- Ag3SnSe4 (I-42m): r2SCAN+rVV10 hull distance 48 meV atom⁻¹, E_coh 3.17 eV/atom, DOS at the Fermi level 0.66 per eV per atom, bare linear specific-heat coefficient γ_b 12.40 mJ/(mol K²), mass per unit volume 5.89 g/cc, ΔH_f (incl. SOC) -0.191 eV/atom
- Sr2MnO3Br (P4/nmm): r2SCAN+U+rVV10 hull distance 10 meV atom⁻¹, DOS at the Fermi level 0.13 per eV per atom, bare linear specific-heat coefficient γ_b 2.10 mJ/(mol K²), mass per unit volume 5.11 g/cc
- Ba8As5S (I-4): r2SCAN+rVV10 hull distance 21 meV atom⁻¹, E_coh 4.09 eV/atom, DOS at the Fermi level 0.79 per eV per atom, bare linear specific-heat coefficient γ_b 26.2 mJ/(mol K²), mass per unit volume 5.21 g/cc
- PuNi5 (P6/mmm): DFT-r2SCAN hull distance 0.0 meV atom⁻¹, E_coh 4.64 eV/atom, DOS at the Fermi level 0.92 per eV per atom, bare linear specific-heat coefficient γ_b 12.96 mJ/(mol K²), mass per unit volume 11.16 g/cc, ΔH_f (incl. SOC) -0.234 eV/atom [lab value: density 10.8 g/cm³ (CaZn5 type, X-ray)]
- CaMg2Al2 (I4/mmm): DFT-r2SCAN hull distance 95 meV atom⁻¹, E_coh 2.66 eV/atom, DOS at the Fermi level 0.47 per eV per atom, bare linear specific-heat coefficient γ_b 5.60 mJ/(mol K²), mass per unit volume 1.97 g/cc
- Hf3IrPd2Al3 (P-62m): DFT-r2SCAN hull distance 38 meV atom⁻¹, E_coh 5.84 eV/atom, DOS at the Fermi level 0.53 per eV per atom, bare linear specific-heat coefficient γ_b 11.16 mJ/(mol K²), mass per unit volume 10.89 g/cc, ΔH_f (incl. SOC) -0.823 eV/atom
- ZrFe (Pm-3m): DFT-r2SCAN hull distance 119 meV atom⁻¹, E_coh 5.21 eV/atom, DOS at the Fermi level 0.45 per eV per atom, bare linear specific-heat coefficient γ_b 2.14 mJ/(mol K²), mass per unit volume 7.56 g/cc
- Ca3Ni3Al (Cmcm): DFT-r2SCAN hull distance 41 meV atom⁻¹, E_coh 3.63 eV/atom, DOS at the Fermi level 0.51 per eV per atom, bare linear specific-heat coefficient γ_b 8.33 mJ/(mol K²), mass per unit volume 3.82 g/cc
- Mn2CoSi (I4/mmm): DFT-r2SCAN hull distance 52 meV atom⁻¹, E_coh 4.30 eV/atom, DOS at the Fermi level 0.31 per eV per atom, bare linear specific-heat coefficient γ_b 2.88 mJ/(mol K²), mass per unit volume 7.15 g/cc
- Mg6Sn5Bi (Immm): DFT-r2SCAN hull distance 142 meV atom⁻¹, E_coh 2.48 eV/atom, DOS at the Fermi level 0.40 per eV per atom, bare linear specific-heat coefficient γ_b 11.4 mJ/(mol K²), mass per unit volume 5.46 g/cc, ΔH_f (incl. SOC) -0.065 eV/atom
- B2 VFe: DFT-r2SCAN hull distance 55 meV atom⁻¹, E_coh 4.72 eV/atom, DOS at the Fermi level 0.83 per eV per atom, bare linear specific-heat coefficient γ_b 3.94 mJ/(mol K²), mass per unit volume 7.01 g/cc
- LiPd2In (I4/mmm): DFT-r2SCAN hull distance 0.0 meV atom⁻¹, E_coh 3.68 eV/atom, DOS at the Fermi level 0.23 per eV per atom, bare linear specific-heat coefficient γ_b 2.12 mJ/(mol K²), mass per unit volume 8.96 g/cc
- LaAuZn (P-6m2): DFT-r2SCAN hull distance 9 meV atom⁻¹, E_coh 3.66 eV/atom, DOS at the Fermi level 0.80 per eV per atom, bare linear specific-heat coefficient γ_b 5.61 mJ/(mol K²), mass per unit volume 9.51 g/cc, ΔH_f (incl. SOC) -0.740 eV/atom
- Zr3Te4 (P63/m): r2SCAN+rVV10 hull distance 1 meV atom⁻¹, E_coh 5.07 eV/atom, DOS at the Fermi level 0.29 per eV per atom, bare linear specific-heat coefficient γ_b 4.76 mJ/(mol K²), mass per unit volume 6.19 g/cc, ΔH_f (incl. SOC) -1.069 eV/atom
- MnZn2Ga (P4/mmm): DFT-r2SCAN hull distance 0.0 meV atom⁻¹, E_coh 2.38 eV/atom, DOS at the Fermi level 0.31 per eV per atom, bare linear specific-heat coefficient γ_b 2.88 mJ/(mol K²), mass per unit volume 7.59 g/cc
- UVP (Pnma): DFT-r2SCAN hull distance 73 meV atom⁻¹, E_coh 5.37 eV/atom, DOS at the Fermi level 0.86 per eV per atom, bare linear specific-heat coefficient γ_b 6.06 mJ/(mol K²), mass per unit volume 11.09 g/cc, ΔH_f (incl. SOC) -0.869 eV/atom
- Cr3Ni5 (Cmmm): DFT-r2SCAN hull distance 34 meV atom⁻¹, E_coh 4.18 eV/atom, DOS at the Fermi level 0.95 per eV per atom, bare linear specific-heat coefficient γ_b 17.92 mJ/(mol K²), mass per unit volume 8.21 g/cc
- W2Mo5Cr (P2/m): DFT-r2SCAN hull distance 72 meV atom⁻¹, E_coh 5.88 eV/atom, DOS at the Fermi level 0.43 per eV per atom, bare linear specific-heat coefficient γ_b 8.16 mJ/(mol K²), mass per unit volume 12.2 g/cc, ΔH_f (incl. SOC) 0.073 eV/atom
- SrCoAl2 (Cmcm): DFT-r2SCAN hull distance 162 meV atom⁻¹, E_coh 3.66 eV/atom, DOS at the Fermi level 0.49 per eV per atom, bare linear specific-heat coefficient γ_b 4.64 mJ/(mol K²), mass per unit volume 3.98 g/cc
- YPt2In (P21/m): DFT-r2SCAN hull distance 38 meV atom⁻¹, E_coh 5.51 eV/atom, DOS at the Fermi level 0.43 per eV per atom, bare linear specific-heat coefficient γ_b 4.00 mJ/(mol K²), mass per unit volume 12.21 g/cc, ΔH_f (incl. SOC) -0.998 eV/atom
- MgRhGe (Pnma): DFT-r2SCAN hull distance 0.0 meV atom⁻¹, E_coh 4.28 eV/atom, DOS at the Fermi level 0.38 per eV per atom, bare linear specific-heat coefficient γ_b 2.70 mJ/(mol K²), mass per unit volume 6.81 g/cc
- La4Au3In (Pmm2): DFT-r2SCAN hull distance 49 meV atom⁻¹, E_coh 4.34 eV/atom, DOS at the Fermi level 0.82 per eV per atom, bare linear specific-heat coefficient γ_b 15.52 mJ/(mol K²), mass per unit volume 9.05 g/cc, ΔH_f (incl. SOC) -0.813 eV/atom
- TiMo2Al (F-43m): DFT-r2SCAN hull distance 92 meV atom⁻¹, E_coh 5.10 eV/atom, DOS at the Fermi level 0.96 per eV per atom, bare linear specific-heat coefficient γ_b 9.08 mJ/(mol K²), mass per unit volume 7.14 g/cc
- Dy2PdGe6 (Cmce): DFT-r2SCAN hull distance 0.0 meV atom⁻¹, DOS at the Fermi level 0.18 per eV per atom, bare linear specific-heat coefficient γ_b 3.96 mJ/(mol K²), mass per unit volume 8.13 g/cc
- Zr2Ni2Zn (P4/mbm): DFT-r2SCAN hull distance 11 meV atom⁻¹, E_coh 4.87 eV/atom, DOS at the Fermi level 0.77 per eV per atom, bare linear specific-heat coefficient γ_b 9.05 mJ/(mol K²), mass per unit volume 7.57 g/cc
- NbNiPt2 (Pmmn): DFT-r2SCAN hull distance 0.0 meV atom⁻¹, E_coh 6.26 eV/atom, DOS at the Fermi level 0.48 per eV per atom, bare linear specific-heat coefficient γ_b 4.56 mJ/(mol K²), mass per unit volume 15.49 g/cc, ΔH_f (incl. SOC) -0.641 eV/atom
- TbZnSn (P63/mmc): DFT-r2SCAN (remark: 4f levels left out) hull distance 0.0 meV atom⁻¹, DOS at the Fermi level 0.15 per eV per atom, bare linear specific-heat coefficient γ_b 1.08 mJ/(mol K²), mass per unit volume 8.21 g/cc, ΔH_f (incl. SOC) -0.700 eV/atom
- Ni2Ge3S3 (R-3): DFT-r2SCAN hull distance 61 meV atom⁻¹, E_coh 4.05 eV/atom, DOS at the Fermi level 0.41 per eV per atom, bare linear specific-heat coefficient γ_b 7.76 mJ/(mol K²), mass per unit volume 5.25 g/cc
- YGa5 (Cmmm): DFT-r2SCAN hull distance 128 meV atom⁻¹, E_coh 3.32 eV/atom, DOS at the Fermi level 0.38 per eV per atom, bare linear specific-heat coefficient γ_b 5.40 mJ/(mol K²), mass per unit volume 6.46 g/cc
- Y8SnSb5 (I-4): r2SCAN+rVV10 hull distance 40 meV atom⁻¹, E_coh 4.89 eV/atom, DOS at the Fermi level 0.57 per eV per atom, bare linear specific-heat coefficient γ_b 18.6 mJ/(mol K²), mass per unit volume 6.13 g/cc, ΔH_f (incl. SOC) -1.160 eV/atom
- TiCo4Ir (F-43m): DFT-r2SCAN hull distance 73 meV atom⁻¹, E_coh 5.36 eV/atom, DOS at the Fermi level 0.69 per eV per atom, bare linear specific-heat coefficient γ_b 9.72 mJ/(mol K²), mass per unit volume 10.87 g/cc, ΔH_f (incl. SOC) -0.245 eV/atom
- Ta4VTe4 (Pbam): r2SCAN+rVV10 hull distance 1 meV atom⁻¹, E_coh 5.76 eV/atom, DOS at the Fermi level 0.26 per eV per atom, bare linear specific-heat coefficient γ_b 5.58 mJ/(mol K²), mass per unit volume 8.84 g/cc, ΔH_f (incl. SOC) -0.386 eV/atom